Bi₂EuNa₃S₆ (space group No. 12) by PBEsol -> cell volume V (Z = 2) 560.3 Å³, volume per atom 23.35 Å³